* Cu (Fm-3m): DFT (PBE) unit cell volume (4 atoms) 47.96 Å³, volume per atom 11.99 Å³
* trigonal FeCoAl (P3m1, No. 156): r2SCAN meta-GGA unit cell volume (6 atoms) 69.66 Å³
* monoclinic La6As2SbBi3 (C2/m, No. 12): DFT (PBEsol) unit cell volume (Z = 2) 781.5 Å³
* tetragonal HfAg5 (P4/mmm, No. 123): HSE06 hybrid DFT unit cell volume (6 atoms) 110.4 Å³, volume per atom 18.40 Å³
* tetragonal Rb2PdSi5S12 (P4/n, No. 85): r2SCAN meta-GGA unit cell volume (80 atoms) 2291 Å³
* hexagonal AgI3 (P-6m2, No. 187): r2SCAN meta-GGA unit cell volume 194.2 Å³, number of atoms in the cell 4
* monoclinic LiY (P2_1/m, No. 11): r2SCAN meta-GGA unit cell volume 1096 Å³, number of formula units Z 20, volume per atom 27.41 Å³
* orthorhombic Sc3IrGa2AlGe2 (Amm2, No. 38): r2SCAN meta-GGA unit cell volume (18 atoms) 312.3 Å³, volume per atom 17.35 Å³
* orthorhombic BaCu3Al2 (Cmmm, No. 65): r2SCAN meta-GGA unit cell volume (12 atoms) 221.9 Å³
* monoclinic Cd2RuCl6 (C2/m, No. 12): r²SCAN+rVV10 unit cell volume 413.8 Å³, number of formula units Z 2, volume per atom 22.99 Å³
* Cd3Se2Te (P63mc): PET-OMAD-S+D3(BJ) (machine-learned potential) unit cell volume 349.2 Å³, number of formula units Z 2
* rhombohedral Sn2Cd3S2Te3 (R-3m, No. 166): BEEF-vdW (remark: doubtful: the cell's symmetry or starting geometry may have kept it from a lower structure) unit cell volume (hexagonal axes) 838.1 Å³, number of formula units Z 3
* orthorhombic Th3SnO8 (Pca2_1, No. 29): HSE06 hybrid DFT unit cell volume (Z = 4) 669.1 Å³, volume per atom 13.94 Å³
* Rb2PbCl6 (Fm-3m): PET-MAD-S 1.6 (machine-learned potential) unit cell volume (Z = 4) 1089 Å³
* rhombohedral MgCu9In2 (R-3m, No. 166): r2SCAN meta-GGA unit cell volume (hexagonal axes, 36 atoms) 508.3 Å³, volume per atom 14.12 Å³
* tetragonal Na2TlSbSe4 (I-42m, No. 121): DFT (PBEsol) unit cell volume 472.3 Å³, number of atoms in the cell 16, volume per atom 29.52 Å³
* hexagonal molybdenum phosphide (MoP) (P-6m2, No. 187): HSE06 hybrid DFT unit cell volume (2 atoms) 28.16 Å³
* orthorhombic SnSiO3 (Cmcm, No. 63): SevenNet-l3i5 (machine-learned potential) unit cell volume 241.8 Å³, number of atoms in the cell 20, volume per atom 12.09 Å³
* CoGeN2 (P63/mmc): WC unit cell volume 81.76 Å³, number of formula units Z 2
* α-lithium aluminum hydride: r2SCAN meta-GGA unit cell volume 269.5 Å³, number of atoms in the cell 24
* hexagonal lanthanum monotelluride (LaTe) (P6_3mc, No. 186): DFT-LDA (remark: doubtful: it relaxed to a cell whose proportions differ from the given one's by over 8%) unit cell volume 159.3 Å³, number of formula units Z 2, volume per atom 39.84 Å³
* orthorhombic CdZn3SeTe3 (Amm2, No. 38): r2SCAN meta-GGA unit cell volume 459.1 Å³, number of formula units Z 2
* tetragonal CrV2ScN (P4/mmm, No. 123): DFT (PBEsol) unit cell volume (Z = 1) 61.85 Å³
* trigonal Ni2Au (P-3m1, No. 164): SevenNet-l3i5 (machine-learned potential) unit cell volume (3 atoms) 41.54 Å³
* YMn3Al3GaO12 (R-3): r²SCAN+rVV10 (remark: not the ground state) unit cell volume (hexagonal axes, 60 atoms) 559.6 Å³
* TiNbPt2 (P4/mmm): r2SCAN meta-GGA unit cell volume (4 atoms) 63.04 Å³
* monoclinic strontium carbide (SrC2) (C2/m, No. 12): r2SCAN meta-GGA unit cell volume 232.9 Å³, number of atoms in the cell 12
* monoclinic In5Sn2Bi5 (C2/m, No. 12): r²SCAN+rVV10 unit cell volume 691.9 Å³, number of atoms in the cell 24
* cubic SrInO3 (Pm-3m, No. 221): SOGGA unit cell volume (Z = 1) 70.69 Å³
* rhombohedral Y2ScGaN4 (R3m, No. 160): DFT (PBEsol) unit cell volume (hexagonal axes) 294.2 Å³, number of formula units Z 3
* AuCu5P (P4/mmm): r2SCAN meta-GGA unit cell volume 92.90 Å³, number of formula units Z 1
* tetragonal TaCoSi (P4_2/mmc, No. 131): PET-OMat-S (machine-learned potential) unit cell volume 91.64 Å³, number of formula units Z 2